Calculated properties

1. Fe2Sr3O5 (No. 71): harmonic phonons in HSE06 (with PBEsol+U's Born charges) root-mean-square displacement of Sr along one axis at 298 K by HSE06 0.077 Å, mean frequency of Sr's vibrations by HSE06 142 cm⁻¹